Compound  Symmetry  Case  Functional  E_vac − E_F [eV]
VCr2AlB4  Pmmm  (010) surface, ending in VCr2 over AlB4  DFT (r2SCAN)  4.55
orthorhombic Mn2Cu3Sr4O4S4(0 1 1) surface  Ibam  terminated by Mn over S  DFT (r2SCAN)  3.67
orthorhombic Co3Hf2Si4(1 0 0) surface  Pbcn  terminated by half a layer of Co over Si  DFT (r2SCAN)  4.25
Co2FeGa  Fm-3m  (100) surface, ending in half a plane of FeGa over 2 Co  DFT (r2SCAN)  4.21
orthorhombic W3Ti(1 1 2) surface  Immm  -  DFT (r2SCAN)  4.80
tetragonal Y3Mg2Ca(1 1 0) surface  P4/mmm  5.3 Å thick  SG4  3.20
hexagonal RuScSi(11-21) surface  -  terminated by RuSi over Sc  DFT (r2SCAN)  4.21
hexagonal Zr3C2S(0001) surface  P6_3/mmc  terminated by half a layer of S over Zr  DFT (r2SCAN)  5.02